Calculated properties

Sr4Bi2O (space group I4/mmm), electrons / HSE06+SOC / thermoelectric power at 600 K and a carrier density of 1e+18 cm⁻³ -428 μV K⁻¹ / thermoelectric power at 600 K and a carrier density of 1e+19 cm⁻³ -239 μV K⁻¹ / thermoelectric power at 600 K and a carrier density of 1e+20 cm⁻³ -101 μV K⁻¹
SSc2Si (space group R-3m), negative charge carriers (e⁻) / HSE06+SOC / thermoelectric power at 600 K and a carrier density of 1e+18 cm⁻³ -8 μV K⁻¹ / thermoelectric power at 600 K and a carrier density of 1e+19 cm⁻³ -8 μV K⁻¹ / thermoelectric power at 600 K and a carrier density of 1e+20 cm⁻³ -9 μV K⁻¹ / thermoelectric power at 600 K and a carrier density of 1e+21 cm⁻³ -11 μV K⁻¹
Ga5O7(OH) (space group P63mc), electrons / r²SCAN+SOC / thermoelectric power at 600 K and a carrier density of 1e+18 cm⁻³ -418 μV K⁻¹ / thermoelectric power at 600 K and a carrier density of 1e+19 cm⁻³ -226 μV K⁻¹ / thermoelectric power at 600 K and a carrier density of 1e+20 cm⁻³ -76 μV K⁻¹
orthorhombic SSn (space group Pnma), negative charge carriers (e⁻) / HSE06+SOC / thermoelectric power at 600 K and a carrier density of 1e+18 cm⁻³ -479 μV K⁻¹ / thermoelectric power at 600 K and a carrier density of 1e+19 cm⁻³ -285 μV K⁻¹ / thermoelectric power at 600 K and a carrier density of 1e+20 cm⁻³ -132 μV K⁻¹ / thermoelectric power at 600 K and a carrier density of 1e+21 cm⁻³ -74 μV K⁻¹
AsBePSi (space group Cc), hole carriers / HSE06+SOC / thermoelectric power at 600 K and a carrier density of 1e+18 cm⁻³ 597 μV K⁻¹ / thermoelectric power at 600 K and a carrier density of 1e+19 cm⁻³ 401 μV K⁻¹ / thermoelectric power at 600 K and a carrier density of 1e+20 cm⁻³ 219 μV K⁻¹ / thermoelectric power at 600 K and a carrier density of 1e+21 cm⁻³ 83 μV K⁻¹
Mo2S3Se (space group P-6m2), negative charge carriers (e⁻) / r²SCAN+SOC (remark: The undoped crystal's own electrons and holes change the coefficient by 10 μV/K or more up to 10¹⁹ per cm³ at 900 K, and the second set's often at heavier doping and lower temperature too. Those values hang on the gap, and on giving electrons and holes the same relaxation time. r2SCAN usually makes a gap too narrow) / thermoelectric power at 600 K and a carrier density of 1e+18 cm⁻³ -654 μV K⁻¹ / thermoelectric power at 600 K and a carrier density of 1e+19 cm⁻³ -458 μV K⁻¹ / thermoelectric power at 600 K and a carrier density of 1e+20 cm⁻³ -263 μV K⁻¹ / thermoelectric power at 600 K and a carrier density of 1e+21 cm⁻³ -106 μV K⁻¹
Na2HgPb (space group F-43m), holes / HSE06+SOC / thermoelectric power at 600 K and a carrier density of 1e+18 cm⁻³ -47 μV K⁻¹ / thermoelectric power at 600 K and a carrier density of 1e+19 cm⁻³ -47 μV K⁻¹ / thermoelectric power at 600 K and a carrier density of 1e+20 cm⁻³ -42 μV K⁻¹ / thermoelectric power at 600 K and a carrier density of 1e+21 cm⁻³ 24 μV K⁻¹
NaO5PTe (space group P-1), negative charge carriers (e⁻) / r²SCAN+SOC / thermoelectric power at 600 K and a carrier density of 1e+18 cm⁻³ -691 μV K⁻¹ / thermoelectric power at 600 K and a carrier density of 1e+19 cm⁻³ -493 μV K⁻¹ / thermoelectric power at 600 K and a carrier density of 1e+20 cm⁻³ -297 μV K⁻¹ / thermoelectric power at 600 K and a carrier density of 1e+21 cm⁻³ -115 μV K⁻¹
Al2GaO12P3 (space group C2), hole carriers / r²SCAN+SOC (remark: The holes are so heavy that they may hop rather than move in bands, which the calculation assumes) / thermoelectric power at 600 K and a carrier density of 1e+18 cm⁻³ 841 μV K⁻¹ / thermoelectric power at 600 K and a carrier density of 1e+19 cm⁻³ 642 μV K⁻¹ / thermoelectric power at 600 K and a carrier density of 1e+20 cm⁻³ 444 μV K⁻¹ / thermoelectric power at 600 K and a carrier density of 1e+21 cm⁻³ 246 μV K⁻¹
CuP2Sm (space group I4/mmm), negative charge carriers (e⁻) / HSE06 / thermoelectric power at 600 K and a carrier density of 1e+18 cm⁻³ -3 μV K⁻¹ / thermoelectric power at 600 K and a carrier density of 1e+19 cm⁻³ -3 μV K⁻¹ / thermoelectric power at 600 K and a carrier density of 1e+20 cm⁻³ -2 μV K⁻¹ / thermoelectric power at 600 K and a carrier density of 1e+21 cm⁻³ 3 μV K⁻¹
AuCoS2 (space group P63/mmc), hole carriers / HSE06+SOC / thermoelectric power at 600 K and a carrier density of 1e+18 cm⁻³ 541 μV K⁻¹ / thermoelectric power at 600 K and a carrier density of 1e+19 cm⁻³ 346 μV K⁻¹ / thermoelectric power at 600 K and a carrier density of 1e+20 cm⁻³ 170 μV K⁻¹
AlLiMo2O8 (space group P-1), hole carriers / HSE06+SOC (remark: The holes are so heavy that they may hop rather than move in bands, which the calculation assumes) / thermoelectric power at 600 K and a carrier density of 1e+18 cm⁻³ 851 μV K⁻¹ / thermoelectric power at 600 K and a carrier density of 1e+19 cm⁻³ 653 μV K⁻¹ / thermoelectric power at 600 K and a carrier density of 1e+20 cm⁻³ 455 μV K⁻¹ / thermoelectric power at 600 K and a carrier density of 1e+21 cm⁻³ 257 μV K⁻¹
Ag6CrO8Si (space group I41/amd), negative charge carriers (e⁻) / r²SCAN+SOC (remark: The undoped crystal's own electrons and holes change the coefficient by 10 μV/K or more up to 10²⁰ per cm³ at 300 K, up to 10²⁰ at 600 K and up to 10²⁰ at 900 K, and the second set's often at heavier doping and lower temperature too. Those values hang on the gap, and on giving electrons and holes the same relaxation time. r2SCAN can close a real gap. HSE06 gives these bands a gap of 0.68 eV) / thermoelectric power at 600 K and a carrier density of 1e+18 cm⁻³ -44 μV K⁻¹ / thermoelectric power at 600 K and a carrier density of 1e+19 cm⁻³ -48 μV K⁻¹ / thermoelectric power at 600 K and a carrier density of 1e+20 cm⁻³ -72 μV K⁻¹ / thermoelectric power at 600 K and a carrier density of 1e+21 cm⁻³ -38 μV K⁻¹
C16H16N2O10Zn (space group P1), negative charge carriers (e⁻) / r²SCAN+SOC / thermoelectric power at 600 K and a carrier density of 1e+18 cm⁻³ -688 μV K⁻¹ / thermoelectric power at 600 K and a carrier density of 1e+19 cm⁻³ -490 μV K⁻¹ / thermoelectric power at 600 K and a carrier density of 1e+20 cm⁻³ -292 μV K⁻¹ / thermoelectric power at 600 K and a carrier density of 1e+21 cm⁻³ -95 μV K⁻¹
K4I2O9 (space group P63/mmc), electrons / r²SCAN+SOC / thermoelectric power at 600 K and a carrier density of 1e+18 cm⁻³ -537 μV K⁻¹ / thermoelectric power at 600 K and a carrier density of 1e+19 cm⁻³ -340 μV K⁻¹ / thermoelectric power at 600 K and a carrier density of 1e+20 cm⁻³ -155 μV K⁻¹ / thermoelectric power at 600 K and a carrier density of 1e+21 cm⁻³ -37 μV K⁻¹
double perovskite Ca2NbO6Sc, hole carriers / HSE06+SOC / thermoelectric power at 600 K and a carrier density of 1e+18 cm⁻³ 862 μV K⁻¹ / thermoelectric power at 600 K and a carrier density of 1e+19 cm⁻³ 664 μV K⁻¹ / thermoelectric power at 600 K and a carrier density of 1e+20 cm⁻³ 466 μV K⁻¹ / thermoelectric power at 600 K and a carrier density of 1e+21 cm⁻³ 274 μV K⁻¹
BaZrO3 (space group R-3c), holes / HSE06+SOC / thermoelectric power at 600 K and a carrier density of 1e+18 cm⁻³ 813 μV K⁻¹ / thermoelectric power at 600 K and a carrier density of 1e+19 cm⁻³ 614 μV K⁻¹ / thermoelectric power at 600 K and a carrier density of 1e+20 cm⁻³ 416 μV K⁻¹ / thermoelectric power at 600 K and a carrier density of 1e+21 cm⁻³ 220 μV K⁻¹
CuSbF6 (space group Fm-3m), electrons / HSE06+SOC / thermoelectric power at 600 K and a carrier density of 1e+18 cm⁻³ -238 μV K⁻¹ / thermoelectric power at 600 K and a carrier density of 1e+19 cm⁻³ -270 μV K⁻¹ / thermoelectric power at 600 K and a carrier density of 1e+20 cm⁻³ -132 μV K⁻¹
behoite (BeH2O2), hole carriers / HSE06+SOC / thermoelectric power at 600 K and a carrier density of 1e+18 cm⁻³ 824 μV K⁻¹ / thermoelectric power at 600 K and a carrier density of 1e+19 cm⁻³ 625 μV K⁻¹ / thermoelectric power at 600 K and a carrier density of 1e+20 cm⁻³ 429 μV K⁻¹ / thermoelectric power at 600 K and a carrier density of 1e+21 cm⁻³ 248 μV K⁻¹
α-O6P2Zn, negative charge carriers (e⁻) / r²SCAN+SOC / thermoelectric power at 600 K and a carrier density of 1e+18 cm⁻³ -487 μV K⁻¹ / thermoelectric power at 600 K and a carrier density of 1e+19 cm⁻³ -292 μV K⁻¹ / thermoelectric power at 600 K and a carrier density of 1e+20 cm⁻³ -119 μV K⁻¹
Al2C2Ca (space group P-3m1), hole carriers / HSE06+SOC / thermoelectric power at 600 K and a carrier density of 1e+18 cm⁻³ 689 μV K⁻¹ / thermoelectric power at 600 K and a carrier density of 1e+19 cm⁻³ 491 μV K⁻¹ / thermoelectric power at 600 K and a carrier density of 1e+20 cm⁻³ 299 μV K⁻¹ / thermoelectric power at 600 K and a carrier density of 1e+21 cm⁻³ 131 μV K⁻¹
C4H14O6P2Sn (space group P21/c), hole carriers / HSE06+SOC (remark: The holes are so heavy that they may hop rather than move in bands, which the calculation assumes) / thermoelectric power at 600 K and a carrier density of 1e+18 cm⁻³ 757 μV K⁻¹ / thermoelectric power at 600 K and a carrier density of 1e+19 cm⁻³ 559 μV K⁻¹ / thermoelectric power at 600 K and a carrier density of 1e+20 cm⁻³ 360 μV K⁻¹ / thermoelectric power at 600 K and a carrier density of 1e+21 cm⁻³ 157 μV K⁻¹
Tb(HCO2)3 (space group R3m), hole carriers / HSE06 / thermoelectric power at 600 K and a carrier density of 1e+18 cm⁻³ 837 μV K⁻¹ / thermoelectric power at 600 K and a carrier density of 1e+19 cm⁻³ 638 μV K⁻¹ / thermoelectric power at 600 K and a carrier density of 1e+20 cm⁻³ 440 μV K⁻¹ / thermoelectric power at 600 K and a carrier density of 1e+21 cm⁻³ 240 μV K⁻¹
Ba2WO5 (space group Pnma), holes / HSE06+SOC (remark: The holes are so heavy that they may hop rather than move in bands, which the calculation assumes) / thermoelectric power at 600 K and a carrier density of 1e+18 cm⁻³ 811 μV K⁻¹ / thermoelectric power at 600 K and a carrier density of 1e+19 cm⁻³ 613 μV K⁻¹ / thermoelectric power at 600 K and a carrier density of 1e+20 cm⁻³ 414 μV K⁻¹ / thermoelectric power at 600 K and a carrier density of 1e+21 cm⁻³ 216 μV K⁻¹